Computed values

ZnY2O4 [Fd-3m] by r2SCAN meta-GGA => E above hull 196 meV/atom, cohesive energy Ec 6.05 eV per atom, theoretical density 5.13 g/cm^3
Au2GeBr6 [C2/c] by r2SCAN+rVV10 => E above hull 61 meV/atom, cohesive energy Ec 2.65 eV per atom, theoretical density 4.76 g/cm^3, energy of formation including the spin-orbit interaction -0.348 eV per atom
TaOBr2 [C2/m] by r2SCAN+rVV10 => E above hull 0.0 meV/atom, cohesive energy Ec 5.34 eV per atom, theoretical density 6.56 g/cm^3, energy of formation including the spin-orbit interaction -1.794 eV per atom
MgCoSnO4 [Imma] by r2SCAN+U => E above hull 6 meV/atom, theoretical density 5.40 g/cm^3, energy of formation including the spin-orbit interaction -2.062 eV per atom
Mg2VO5B [Pbam] by r2SCAN+U => E above hull 0.0 meV/atom, theoretical density 3.70 g/cm^3
Ag13(AsO4)3I4 [P21/m] by r2SCAN meta-GGA => E above hull 8 meV/atom, cohesive energy Ec 3.30 eV per atom, theoretical density 6.57 g/cm^3, energy of formation including the spin-orbit interaction -0.633 eV per atom
Rb2ThS4H2 [C2/m] by r2SCAN+rVV10 => E above hull 70 meV/atom, cohesive energy Ec 4.10 eV per atom, theoretical density 3.85 g/cm^3, energy of formation including the spin-orbit interaction -1.325 eV per atom
Sr2LuSbO6 [R-3] by r2SCAN meta-GGA => E above hull 0.0 meV/atom, cohesive energy Ec 5.70 eV per atom, theoretical density 6.85 g/cm^3, energy of formation including the spin-orbit interaction -2.941 eV per atom; vs experimental value: Sr2LuSbO6 (cubic, Fm-3m): density = 6.9 g/cm³